We ran r2SCAN meta-GGA on ErWB4 (Pbam) and found that its cell volume V is 250.1 Å³, its number of atoms in the cell is 24 and its volume per atom is 10.42 Å³. We ran r2SCAN meta-GGA on LaRu4Be4 (P42/n) and found that its cell volume V is 252.4 Å³ and its number of formula units Z is 2. We ran MACE-MPA-0 (machine-learned potential) on CsRbSnI6 (P42/mmc) and found that its cell volume V is 850.4 Å³ and its number of formula units Z is 2. When Mo2O3(PO4)2 (Fmm2) is calculated with r2SCAN+U, the cell volume V (Z = 12) is 2464 Å³. When bismuthinite (bismuth sulfide) is calculated with PBE0, the cell volume V is 521.8 Å³, the number of formula units Z is 4 and the volume per atom is 26.09 Å³. When ZnBeSe2 (I-42d) is calculated with r2SCAN+D3(BJ), the cell volume V is 310.9 Å³, the number of atoms in the cell is 16 and the volume per atom is 19.43 Å³. We ran r2SCAN meta-GGA on ZrTa2N (P4/nmm) and found that its cell volume V (Z = 2) is 123.1 Å³. When MgNi2Al (Fm-3m) is calculated with GGA-PBEsol, the cell volume V (16 atoms) is 200.2 Å³. We ran PET-OMat-S (machine-learned potential) on thorium diselenide (ThSe2) (P4/nmm) and found that its cell volume V (6 atoms) is 158.2 Å³ and its volume per atom is 26.37 Å³. When Ga4NP2Sb (P3m1) is calculated with HISS, the cell volume V (Z = 1) is 156.0 Å³. When Hf4C3N (Pm-3m) is calculated with r2SCAN meta-GGA, the cell volume V is 98.00 Å³, the number of atoms in the cell is 8 and the volume per atom is 12.25 Å³. When In2Si2S3O3 (P1) is calculated with GGA-PBEsol, the cell volume V (10 atoms) is 171.0 Å³. We ran r2SCAN+rVV10 on AgIn2Te3I (Cm) and found that its cell volume V is 505.8 Å³ and its number of atoms in the cell is 14. We ran r2SCAN meta-GGA on Mn2PN4 (Fd-3m) and found that its cell volume V is 484.4 Å³ and its number of formula units Z is 8. When linnaeite (tricobalt tetrasulfide) is calculated with MACE-MPA-0 (a learned potential that was trained on PBE), at its own relaxed structure and not DFT's, the cell volume V (56 atoms) is 800.2 Å³. When Ga2AlAsN2 (P3m1) is calculated with r2SCAN meta-GGA, the cell volume V is 86.32 Å³ and the number of formula units Z is 1.